| Compound | Symmetry | Case | Theory | Remark | Surface energy γ [J/m²] |
|---|---|---|---|---|---|
| Ca3 P3 Pt2(010) surface | Cmcm | - | r2SCAN | - | 0.74 |
| Br1 Na1 O2 S1(010) surface | P21/m | thickness t = 5.5 Å | LDA | doubtful: it includes the strain energy of another functional's geometry | 0.23 |
| Fe2Co13 | P-1 | (120) surface, ending in Fe2Co13 over Fe2Co13 | r2SCAN | - | 2.43 |
| CaIr2In7 | I4/mmm | (100) surface, 4.6 Å film | r2SCAN | - | 0.88 |
| In1 Mg8(110) surface | I4/mmm | - | r2SCAN | - | 0.78 |
| chalcopyrite CdSiSb2(116) surface | - | - | r2SCAN+rVV10 | - | 0.65 |
| O12 Ta1 Y6(0001) surface | R-3 | top layer 3 O, then 3 O and 3 Y | r2SCAN | - | 0.90 |
| Fe1 La2 O4(103) surface | I4/mmm | - | r2SCAN | may be polar | 1.08 |
| Al1 Cu1(100) surface | Pnma | top layer Al, then Cu | r2SCAN | - | 1.21 |
| full-Heusler Co2TiGe(111) surface | - | - | r2SCAN | - | 2.54 |
| Au1 Ga1 Se2(211) surface | I-42d | - | r2SCAN+rVV10 | perhaps lowered by a distortion | 0.34 |
| Co1 N1 Ni6(3-2-12) surface | R-3 | - | r2SCAN | - | 2.00 |
| Ga2GeTe | I-42d | (211) surface | r2SCAN | - | 0.64 |
| As1 Sb1 Sn1 Te1 Zn2(0001) surface | P3m1 | - | r2SCAN+rVV10 | - | 0.47 |
| Fe3 Sc1 Si1 Ti1(11-22) surface | P63mc | - | r2SCAN | - | 2.20 |
| K1 O6 Os1 Sr1 Ti1(211) surface | F-43m | - | r2SCAN+U | - | 1.23 |
| cobalt carbodiimide (CoCN2) | P63/mmc | (20-21)-oriented surface | r2SCAN | may be polar | 0.76 |
| In1 Nb6 Sb1(110) surface | Pm-3 | top layer half a layer of InSb, then 2 Nb | r2SCAN | - | 2.09 |
| Co1 Si2 Y1(105) surface | Immm | spin polarisation off | r2SCAN | - | 1.43 |
| Pr2 Pt3(131) surface | Cmce | - | r2SCAN | - | 1.20 |
| Fe2 Ni5 Zr2(20-1) surface | C2/m | - | r2SCAN | - | 2.23 |
| MgZn4O5 | Immm | (010) surface, 4.3 Å film | PBEsol | - | 0.80 |
| Ge1 O8 Sr1 V2(100) surface | C2/m | thickness t = 8.4 Å | r2SCAN | - | 1.89 |
| N3 Th1 V1(12-32) surface | R3c | - | r2SCAN | - | 1.47 |
| K5InSe4 | Pbca | (111) surface | r2SCAN+rVV10 | - | 0.19 |
| Cd31 S8 Se24 Sn1(010) surface | Cm | - | r2SCAN | - | 0.31 |
| Y2MnS4 | Cmc21 | (131) surface | r2SCAN | - | 0.71 |
| Ag7 Ba8 F8 Na1 Te8(101) surface | I-4m2 | - | r2SCAN+rVV10 | - | 0.61 |
| LaPtAl | Pnma | (001) surface, ending in La over Pt | r2SCAN | - | 1.33 |
| cubic hafnium(IV) nitride(110) surface | - | - | r2SCAN | - | 2.37 |
| Mo1 Ni2 Zn1(110) surface | P4/mmm | thickness t = 5.6 Å | PBEsol | - | 2.56 |
| Co1 In1 Pd14 Th4(110) surface | C2/m | - | r2SCAN | - | 1.49 |